Crystal; Space group; Case; Method; Remark; Result
AgC2N3; Pnma; +3% biaxial strain in the (001) plane; DFT (r2SCAN); -; calculated E_gap 4.00 eV
YSi (001) (Cmcm)/Ca₃VN₃ (001) (Cmcm) Schottky contact; -; -; r²SCAN+rVV10 with HSE06 band edges; this method failed a lab check: a barrier's change between two metals on one substrate; "n-type Schottky barrier 0.405 eV; p-type Schottky barrier 1.50 eV"
CuPtW; No. 129; -; GAM; -; formation energy from the elements -0.08 eV/atom
Ca₈P₅Se; No. 82; -; DFT (r2SCAN); -; "small-sphere absorption in water over the 400–700 nm range 2.7 μm²/μm³; small-sphere absorption in water over the 700–1350 nm range 5.2 μm²/μm³"
CuGaCrO4; P4122; -; r²SCAN+U; -; "convex hull distance ΔE_hull 44 meV per atom; calculated density 5.80 g/cc"
N₃NbTaTi; No. 8; -; PET-OMAD-S (machine-learned potential); -; min. optical phonon freq. at Γ (imag. as negative) 183.2 1/cm
Ca6Al7; R-3m; -; DFT (r2SCAN); -; "CIELAB lightness 81; a* value 1; yellowness (b*) 3; C*ab 4"
Cd₃GaIn₂P₃Se₃; No. 8; -; DD-r²SCANH; -; calculated smallest direct gap 1.626 eV
Rb2NbBr2I4; C2/m; +1% uniaxial strain along [100]; DFT (PBEsol); -; calculated E_gap 0.00 eV
LiNbS₂; No. 187; -; vdW-DF-C09; -; min. optical phonon freq. at Γ (imag. as negative) 216.3 1/cm
Ru₃W; No. 44; -; DFT (r2SCAN); metallic, and in good metals electrons carry most of the heat; "ratio of bulk modulus to shear modulus 1.89; vl 6.28 km s⁻¹; shear sound velocity 3.49 km s⁻¹; average sound velocity 3.89 km s⁻¹; Debye temp. 480 K; κL,min 1.3 W/(m K)"
MgO₆SnTe; No. 163; -; DFT (r2SCAN); -; "density of states effective mass for electrons 0.29 m₀; effective DOS Nc (T = 300 K) 4e+18 per cm³; energy offset of the second conduction band from the first 2.31 eV; hole effective mass 6.7 m₀; density of states effective mass of holes 16 m₀; 300 K effective density of valence-band states NV 1.7e+21 per cm³"
Mg2GeI6; P-31m; at 300 K; r²SCAN+rVV10; -; "κ_lat (a axis) 2.1 W/(m K); lattice thermal conductivity along the b axis 2.1 W/(m K); lattice thermal conductivity along the c axis 0.59 W/(m K)"
B2 MnV (211); -; -; DFT (r2SCAN); -; work function 3.93 eV
Ni₉Sb₂Sn; No. 123; -; DFT (r2SCAN); -; "Drude plasma frequency 3.29 eV; vF,rms 2.88 ×10⁵ m/s; bulk resistivity × electron mean free path 14.5 ×10⁻¹⁶ Ω m²; minimum unscreened plasma frequency 2.86 eV; maximum plasma frequency 3.49 eV; ρλ along the most favorable axis 12.6 ×10⁻¹⁶ Ω m²"
AlLa₄NSb; No. 63; -; r²SCAN+rVV10; -; "average atomic basin volume of lanthanum from Bader analysis 25.5 Å3; average atomic basin volume of aluminum from Bader analysis 42.2 Å3; average atomic basin volume of antimony from Bader analysis 45.1 Å3; average atomic basin volume of nitrogen from Bader analysis 14.9 Å3"